DFT results

| Crystal | Symmetry | Case | Functional | Remark | Result |
|---|---|---|---|---|---|
| LuIn | P4/mmm, No. 123 | - | r2SCAN | - | bulk modulus B0 67 GPa |
| Ag₂CdGeS₄ | Pna2₁, No. 33 | point defect Mn_Ge | r2SCAN, against HSE06's band edges | - | defect donor level below the conduction band edge 1.38 eV; acceptor ionization energy ΔEA from the valence band edge 1.05 eV; ionisation energy of the defect's deepest level with respect to the closer band edge 0.96 eV |
| FeCoPt₆ | P4/mmm, No. 123 | - | r2SCAN | - | slope of ln(magnetic moment) vs. ln(volume) 0.38; inverse volume compressibility 247 GPa |
| Ba₃Bi₂CdO₉ | P-3m1, No. 164 | - | r2SCAN | - | Bi–O nearest-neighbor distance 2.05 Å; Cd–O nearest-neighbor distance 2.22 Å; Ba–O nearest-neighbor distance 2.99 Å |
| FrCm(SeO₄)₂ | P-3, No. 147 | - | HSE06 | - | calculated min. direct gap 5.56 eV; calculated E_gap with SO coupling 4.97 eV |
| hexagonal BeO(11-20) grown on cubic HfN(100) | - | - | r2SCAN+rVV10 | an idealized interface; this method failed its lab check | inverse interface capacitance 1/Ci (ions frozen) 2.8 m²/F; additional equivalent oxide thickness (EOT) with clamped ions 0.9 Å |
| SrZrN₂ | R-3m, No. 166 | - | HSE06 | - | V/N 14 Å³/atom |
| SrAuP | I-4m2 | - | SOGGA | - | density of states within about 0.4 eV of the Fermi energy 0.239 states/eV per atom |
| Ba₂GeTe₂Se₂ | P2₁/m, No. 11 | point defect Fe_Ge | r2SCAN+rVV10 with HSE06 band edges | - | free-to-bound emission linewidth at 300 K (electron capture in charge state 0) 0.28 eV |
| Li₃Rh₂Al₄ | P-3m1, No. 164 | - | r2SCAN | - | number of electrons in occupied 4d states per Rh atom 8.6; centroid of the occupied Rh 4d PDOS (EF = 0) -2.81 eV; number of electrons in occupied 3p states per Al atom 2.3; centroid of the occupied Al 3p PDOS (EF = 0) -3.23 eV |
| YBi₂MnO₆ | P1, No. 1 | - | r2SCAN+U | - | hole effective mass at 4° from the normal to the ab plane 0.89 mₑ; hole mass 17° off [110] 3.8 mₑ; hole mass 14° off [1−10] 8.4 mₑ |
| CaYB12 | P4/mmm | - | r2SCAN | - | V/N 10 Å³/atom |